r2SCAN meta-GGA run on tetragonal Ag4 Al1 Ga3 Sr2 in P-4m2 finished: colour parameter L* = 89, CIELAB a* = -2, b* (CIELAB color) = 7, C* (CIELAB color) = 7
r2SCAN meta-GGA run on orthorhombic Cu1 Fe1 Pd4 in Cmmm finished: colour parameter L* = 85, CIELAB a* = 1, b* (CIELAB color) = 2, C* (CIELAB color) = 2
r2SCAN meta-GGA run on LaYIn6 in P-6m2 finished: colour parameter L* = 87, CIELAB a* = 0.00, b* (CIELAB color) = 7, C* (CIELAB color) = 7
r2SCAN meta-GGA run on orthorhombic Pt1 Rh2 Sb1 in Immm finished: colour parameter L* = 82, CIELAB a* = 2, b* (CIELAB color) = 3, C* (CIELAB color) = 3
r2SCAN meta-GGA run on tetragonal Ag1 Au3 Y2 Zn4 in P-4m2 finished: colour parameter L* = 86, CIELAB a* = 0.00, b* (CIELAB color) = 19, C* (CIELAB color) = 19
r2SCAN meta-GGA run on Mg3Au2Al7 in R-3m finished: colour parameter L* = 91, CIELAB a* = -1, b* (CIELAB color) = -1, C* (CIELAB color) = 1
r2SCAN meta-GGA run on tetragonal Ag4 Au1 Ca5 in P4/mmm finished: colour parameter L* = 83, CIELAB a* = 2, b* (CIELAB color) = 11, C* (CIELAB color) = 11
r2SCAN meta-GGA run on tetragonal Ga1 Pd3 in I4/mcm finished: colour parameter L* = 82, CIELAB a* = -3, b* (CIELAB color) = 4, C* (CIELAB color) = 5
r2SCAN meta-GGA run on rhombohedral Fe4 Ga1 V3 in R-3m finished: colour parameter L* = 75, CIELAB a* = 3, b* (CIELAB color) = -4, C* (CIELAB color) = 5
r2SCAN meta-GGA run on tetragonal Ga4 La1 Ni3 in P4/mmm finished: colour parameter L* = 80, CIELAB a* = 0.00, b* (CIELAB color) = 7, C* (CIELAB color) = 7
r2SCAN meta-GGA run on orthorhombic Ca1 La3 Zn3 in Cmmm finished: colour parameter L* = 84, CIELAB a* = -1, b* (CIELAB color) = 3, C* (CIELAB color) = 4
r2SCAN meta-GGA run on orthorhombic Al4 Tb1 in Imma finished: colour parameter L* = 85, CIELAB a* = 1, b* (CIELAB color) = -1, C* (CIELAB color) = 1